DFT results

| Formula | Space group | Case | Theory | Result |
|---|---|---|---|---|
| potassium dichloroargentate (KAgCl2) | P4/mmm, No. 123 | - | r2SCAN+rVV10 | mean atomic volume 25.7 Å³/atom |
| ordered InTe0.25Se0.25S0.5 | Cm, No. 8 | two-dimensional crystal, number of layers: 2 | PBE+D3(BJ) | cleaving energy 0.28 J/m² |
| In6TeSSe4 | Cm, No. 8 | two-dimensional crystal, 1 monolayer | SevenNet-l3i5+D3(BJ) (machine-learned potential) | cleaving energy 0.26 J/m² |
| ordered Hf0.5Zr0.5S2 | P2/m, No. 10 | two-dimensional crystal, number of layers: 2 | PET-MAD-S 1.6+D3(BJ) (machine-learned potential) | cleaving energy 0.35 J/m² |
| intermetallic KBi | P4/mmm, No. 123 | - | r²SCAN | spectral width of the transparent region above the lowest plasmon frequency 0.00 eV; hyperbolic bandwidth 1.55 eV; C* (CIE L*C*h) 1; L* 79; colour coordinate a* -1; b* color value (+ yellow, − blue) 0.00 |
| vacancy-ordered double perovskite Rb2SnCl6 | Fm-3m | - | r²SCAN | lowest Γ-point phonon frequency excluding acoustic modes (imaginary reported as negative) 32.05 cm-1 |
| intermetallic RhCoNiAl3 | P4mm, No. 99 | - | GGA-PBEsol | volumetric mass density 6.905 g/cm^3; average nearest-neighbor distance 2.486 Å; length of lattice vector a 2.910 Å; lattice parameter c 8.563 Å; avg. NN distance at the Rh site (8 neighbors) 2.559 Å |
| Ge3As4 | P6_3/m, No. 176 | - | DFT-LDA | theoretical E_gap 0.00 eV |
| MgAl6SiC4O4 | P3m1 | - | r²SCAN | heat of formation -1.49 eV/atom |
| intermetallic Mn2FeBe3 | P-3m1, No. 164 | - | r²SCAN | volumetric mass density 5.44 g/cm^3; E_hull (compound itself excluded from the hull) 53 meV/atom; crystal binding energy relative to isolated atoms 3.88 eV/atom; DOS at EF 0.31 per eV per atom |
| VNa3OS3 | R3m, No. 160 | gap: G0W0 | the Bethe-Salpeter equation (on r2SCAN's bands) | Eb^BSE (lowest singlet exciton) 0.485 eV; splitting between the lowest singlet exciton and the first bright exciton 0.000 meV; total oscillator strength f_tot of the first bright exciton 0.85 per nm³; first bright exciton's oscillator strength in its most strongly absorbed polarisation 1.3 per nm³; singlet–triplet energy gap ΔEST 184.5 meV |
| intermetallic Li2MgSn2 | I4/mmm, No. 139 | - | r²SCAN | volumetric mass density 4.47 g/cm^3; E_hull (compound itself excluded from the hull) 92 meV/atom; crystal binding energy relative to isolated atoms 2.52 eV/atom; DOS at EF 0.22 per eV per atom |